La$_{2}$Ir in P-3m1 | r²SCAN+rVV10 | layer thickness between outermost nuclei 2.91 Å | layer strain when freed 0.7 % | layer spacing in the crystal 6.68 Å | shortest contact between layers 4.43 Å
Tl$_{3}$AsSe$_{3}$ in R3m | r²SCAN and r²SCAN+rVV10 | largest Pockels coefficient 7.12 pm/V | largest n3r 237 pm/V | largest n3r over the permittivity along the field 10.1 pm/V
CdZn4O5 in Pca21 | r²SCAN | formation energy -1.54 eV/atom
chalcophanite (ZnMn$_{3}$O$_{7}$·3H$_{2}$O) | r²SCAN+U+rVV10 | formation energy -1.50 eV/atom
PrAsS in Pnma, electrons | r²SCAN + spin-orbit coupling (remark: The undoped crystal's own electrons and holes change the coefficient by 10 μV/K or more up to 10¹⁸ per cm³ at 300 K, up to 10¹⁹ at 600 K and up to 10²⁰ at 900 K, and the second set's often at heavier doping and lower temperature too. Those values hang on the gap, and on giving electrons and holes the same relaxation time. r2SCAN usually makes a gap too narrow. In the DFT code and without spin-orbit coupling, HSE06 gives these bands a gap of 0.05 eV) | Seebeck coefficient at 600 K (doping 1e+18 per cm³) -66 μV/K | Seebeck coefficient at 600 K (doping 1e+19 per cm³) -138 μV/K | Seebeck coefficient at 600 K (doping 1e+20 per cm³) -115 μV/K | Seebeck coefficient at 600 K (doping 1e+21 per cm³) -36 μV/K
RbAuBr6 in P-1 | r²SCAN+rVV10 | volume 32.9 Å³/atom
HfAs$_{8}$O$_{18}$ in C2/c, H interstitial defect | DD-RSH-CAM | transition level above valence band (+1/-1) 4.22 eV | transition level below conduction band (+1/-1) 2.60 eV
La$_{3}$TaS$_{7}$ in Cmcm | SevenNet-l3i5 (machine-learned potential) | shear modulus (Hill average) 21.04 GPa | Young's modulus (Hill average) 55.12 GPa | Poisson's ratio (Hill average) 0.310 | longitudinal speed of sound in a polycrystal 3.923 km/s | transverse speed of sound in a polycrystal 2.059 km/s | elastic Debye temperature 234.4 K